{"compound": "ScZrTaO6 (scandium zirconium tantalum oxide)", "space_group": "P42nm", "system": "hole-type charge carriers", "method": "HSE06 + spin-orbit coupling", "thermopower at 300 K for a doping level of 1e+18 cm⁻³ [μV K⁻¹]": 575, "thermopower at 300 K for a doping level of 1e+19 cm⁻³ [μV K⁻¹]": 378, "thermopower at 300 K for a doping level of 1e+20 cm⁻³ [μV K⁻¹]": 189, "thermopower at 300 K for a doping level of 1e+21 cm⁻³ [μV K⁻¹]": 53}
{"compound": "Be3CdZn2S6 (beryllium cadmium zinc sulfide)", "space_group": "P3m1", "method": "PET-OMat-S (machine-learned potential)", "lowest ω_opt(Γ) (< 0 if imaginary) [1/cm]": 37.84, "directionally averaged lattice thermal conductivity κL at 300 K [W/(m K)]": 8.255, "κL perpendicular to c at 300 K [W/(m K)]": 10.44, "c-axis phonon thermal conductivity κph at T = 300 K [W/(m K)]": 3.877, "average κL at 300 K (isotopically pure) [W/(m K)]": 8.593}
{"compound": "(001) aluminium oxychloride surface", "space_group": "Pmmn", "system": "terminated by Cl over Al, from the bulk band edges", "method": "HSE06", "surface electron affinity (EA) [eV]": 1.42}
{"compound": "LaRu2FeO6", "space_group": "R3", "system": "+1.2% biaxial strain in the (0001) plane", "method": "PBEsol", "electronic DOS in a window of about ±0.2 eV centered on the Fermi energy [states/eV per atom]": 0.564, "spin polarisation of the electronic states near the Fermi level [%]": 61.51, "maximum atom-resolved spin moment [Bohr magnetons]": 3.611}
{"compound": "Cu2CdGeTe2S2", "space_group": "C2", "system": "point defect V_Ge", "method": "HSE06", "E(+2/+1) - E_VBM [eV]": 0.36, "E_CBM - E(+2/+1) [eV]": 0.68, "E(-1/-2) - E_VBM [eV]": 0.77, "E_CBM - E(-1/-2) [eV]": 0.28}
{"compound": "GdAg2Si2", "space_group": "I4/mmm", "system": "(001) surface, ending in half a plane of Ag over Si", "method": "r²SCAN", "E_surf [J/m2]": 1.33}
{"compound": "hafnia", "space_group": "C2/m", "method": "r²SCAN", "hole mass along an axis tilted 19° from [101] [m₀]": 3.8, "effective mass of holes in the b direction [m₀]": 8.6, "hole mass along an axis tilted 16° from [10−1] [m₀]": 11}
{"compound": "Na2PtH2F8", "space_group": "C2/m", "method": "r²SCAN", "cohesive energy Ec including the spin-orbit interaction [eV per atom]": 3.59}
{"compound": "Y3Al", "space_group": "Immm", "method": "r²SCAN", "ħω_p [eV]": 3.05, "r.m.s. Fermi speed [×10⁵ m/s]": 3.46, "figure of merit ρ0λ [×10⁻¹⁶ Ω m²]": 19.3, "lowest plasma frequency ωp [eV]": 2.56, "maximum plasma energy ħω_p [eV]": 3.48, "electrical resistivity times electron mean free path (ρ·λ) for transport along the best axis [×10⁻¹⁶ Ω m²]": 15.7}
{"compound": "NaLi2CoF6 (sodium lithium cobalt fluoride)", "space_group": "R3", "system": "point defect Zn_Li (6-fold site), sublattice concentration 1/8", "method": "PBEsol0", "theoretical gap between the highest occupied and lowest unoccupied levels [eV]": 0.549, "total spin moment ms of the cell [Bohr magnetons]": 15, "maximum atom-resolved spin moment [Bohr magnetons]": 3.289}
{"compound": "Cu2HfTeS2", "space_group": "C2/m", "method": "r²SCAN", "average Bader volume of Cu [Å³]": 13.9, "average Bader volume of Hf [Å³]": 13.4, "average Bader volume of Te [Å³]": 33.0, "average Bader volume of S [Å³]": 28.9}
{"compound": "Fm-3m ThSe(100) on Pnma PtSi(100)", "method": "r2SCAN+rVV10", "work of separation W_sep [J/m2]": 2.27, "d_min (film–substrate) [angstrom]": 2.73, "work function of the film minus that of the substrate [eV]": -2.49}
{"compound": "C8H7BaNO5", "space_group": "P-1", "method": "HSE06", "theoretical band gap of the monolayer [eV]": 4.06}
{"compound": "RhSbSe", "space_group": "P213", "method": "HSE06 + spin-orbit coupling", "Seebeck coefficient S of the undoped material at 600 K [μV K⁻¹]": 635, "Seebeck coefficient S of the undoped material at 900 K [μV K⁻¹]": 365}
{"compound": "CdGe(As1−xPx)2 (x = 0.375)", "space_group": "I-42d", "system": "chemically disordered alloy", "method": "r2SCAN+rVV10", "mixing energy [meV atom⁻¹]": 4.1, "regular solution parameter Ω [eV per shared site]": 0.035, "density ρ [g/cc]": 5.25, "deviation from Vegard's law, (V − V_Vegard)/V_Vegard [%]": -0.1}
{"compound": "PdAu intermetallic", "space_group": "C2/m", "method": "rVV10", "atomic volume [Å³/atom]": 17.2}
{"compound": "CaGe (calcium germanide)", "space_group": "Cmcm", "method": "r²SCAN", "a-axis resistivity at 300 K [μΩ-cm]": 34, "resistivity ρb at T = 300 K [μΩ-cm]": 72, "resistivity ρc at T = 300 K [μΩ-cm]": 25}
{"compound": "cesium hexafluorophosphate", "space_group": "R-3", "method": "r²SCAN", "ΔEf [eV per atom]": -3.04, "experiment": "CsPF6 (Fm-3m): formation enthalpy -2379 kJ/mol (298 K)"}
{"compound": "La4YTe5 (lanthanum yttrium telluride)", "space_group": "I4/mmm", "method": "r2SCAN+rVV10", "shear modulus μ [GPa]": 23.7, "elastic modulus [GPa]": 63.1, "Poisson's ratio ν": 0.33, "density ρ [g/cc]": 6.49, "B [GPa]": 62.1, "universal anisotropy": 6.1}
{"compound": "HfMoP", "space_group": "P-62m", "method": "r²SCAN", "real part of the dielectric function at 633 nm": 22, "imaginary dielectric function ε2(633 nm)": 19}
{"compound": "Cs2RbGe2Cl7", "space_group": "C2/m", "method": "r2SCAN+rVV10 shifted to the HSE06 gap", "theoretical excess of the optical onset over the energy gap [eV]": 0.02, "energy at which direct absorption first reaches 10 per micrometre [eV]": 3.35, "α_direct at λ = 589 nm [per μm]": 0.00, "theoretical maximum power conversion efficiency of a 0.5 μm thick solar cell from direct absorption [%]": 10.6}
{"compound": "Sr2Mg(BO3)2", "space_group": "C2/m", "system": "hole-type charge carriers", "method": "HSE06 + spin-orbit coupling", "thermopower at 600 K for a doping level of 1e+18 cm⁻³ [μV K⁻¹]": 730, "thermopower at 600 K for a doping level of 1e+19 cm⁻³ [μV K⁻¹]": 532, "thermopower at 600 K for a doping level of 1e+20 cm⁻³ [μV K⁻¹]": 335, "thermopower at 600 K for a doping level of 1e+21 cm⁻³ [μV K⁻¹]": 149}
{"compound": "TiNi2Cu intermetallic", "space_group": "I4/mmm", "method": "r²SCAN", "first-neighbor distance r(Ni–Cu) [angstrom]": 2.54, "first-neighbor distance r(Ti–Ni) [angstrom]": 2.54}
{"compound": "Mn3Co4 intermetallic", "space_group": "I4/mmm", "method": "r²SCAN", "ΔEf [eV per atom]": -0.15}
{"compound": "zinc-blende aluminium phosphide", "space_group": "F-43m", "system": "Al interstitial migration, ion charge: 3, path: the easiest", "method": "r2SCAN on a learned potential's paths", "diffusion energy barrier [eV]": 1.38}
{"compound": "BaV2O6·H2O", "space_group": "P212121", "method": "PBE0, Reuss's bound, as under hydrostatic pressure", "bulk modulus B [GPa]": 26}
{"compound": "Ca2LaNbO6 (calcium lanthanum niobium oxide)", "space_group": "Pc", "system": "point defect La_Ca, 2a site (0, 0.19, 0), most favorable growth conditions for the defect", "method": "r2SCAN with HSE06 band edges", "remark": "further charges may be stable", "defect formation energy at the valence band maximum (q = +1) [eV]": -4.02, "defect formation energy at the valence band maximum (q = 0) [eV]": 0.20}
{"compound": "rutile-type ferrous fluoride", "method": "PBE0", "theoretical smallest direct gap [eV]": 4.59}
{"compound": "YScCuGa intermetallic", "space_group": "F-43m", "method": "r²SCAN", "shear modulus μ [GPa]": 40.2, "elastic modulus [GPa]": 104, "Poisson's ratio ν": 0.29, "density ρ [g/cc]": 5.56, "B [GPa]": 81.6, "universal anisotropy": 0.08}
{"compound": "Rb4GeO4", "space_group": "P21/c", "method": "r²SCAN", "first-neighbor distance r(Ge–O) [angstrom]": 1.77, "first-neighbor distance r(Rb–O) [angstrom]": 2.70}
{"compound": "ZrSiO4", "space_group": "I41/amd", "system": "La on Zr's site next to P on Si's site", "method": "HSE06", "metastable E(0/-1) - E_VBM [eV]": 6.15, "metastable E_CBM - E(0/-1) [eV]": 0.30, "metastable E(-1/-2) - E_VBM [eV]": 5.45, "metastable E_CBM - E(-1/-2) [eV]": 1.01}
{"compound": "perovskite TbVO3", "space_group": "Pnma", "method": "r2SCAN+U", "mean net atomic charge of Tb from Bader analysis [e]": 2.18, "mean net atomic charge of V from Bader analysis [e]": 1.92, "mean net atomic charge of O from Bader analysis [e]": -1.37}